Calculated properties

crystal; space group; theory; result
Si2GeS6; C2, monoclinic; PET-OMAD-S+D3(BJ) (machine-learned potential); "unit cell volume 366.8 Å³; number of formula units Z 2"
CrSi2-type NbGe2; -; PET-MAD-S 1.6 (machine-learned potential); cell volume V (9 atoms) 145.2 Å³
PbY5Te4; I4/m; r2SCAN; "volume of the conventional unit cell 595.4 Å³; number of formula units Z 2"
Ga3AlO6; Cm; CHGNet 0.3.0 (machine-learned potential); unit-cell volume (20 atoms) 210.8 Å³
ThCr2Si2-type Co2SrSi2; -; SevenNet-0 (machine-learned potential); unit cell volume (10 atoms) 166.7 Å³
NbTi2CN2; I4/mmm, tetragonal; PBEsol; "cell volume V 119.2 Å³; number of formula units Z 2"
TlIn4I2Br3; Imm2; HSE06; "conventional cell volume (20 atoms) 803.9 Å³; volume per atom 40.19 Å³"
Rh2MgGd; Fm-3m, cubic; PBE; "unit cell volume 288.5 Å³; number of formula units Z 4; volume per atom 18.03 Å³"
NiVY; P4/nmm, tetragonal; r2SCAN; unit cell volume (Z = 2) 110.9 Å³
Al2YLaO6; P4/mmm, tetragonal; LDA; "cell volume 101.2 Å³; number of atoms in the cell 10"
CdMgSe2; Cm, monoclinic; PBEsol; "unit cell volume 434.9 Å³; number of formula units Z 4"
A15 V3Si; -; SevenNet-l3i5 (machine-learned potential); "cell volume V 104.3 Å³; number of formula units Z 2"